{"formula": "KNaCa2Bi2", "sg": "P4mm", "xc": "r2SCAN+rVV10", "cell volume per atom [Å³ per atom]": 38.0}
{"formula": "Ti3Au2Ga", "sg": "P4/mmm, No. 123", "xc": "DFT-r2SCAN", "enthalpy of formation [eV atom⁻¹]": -0.46}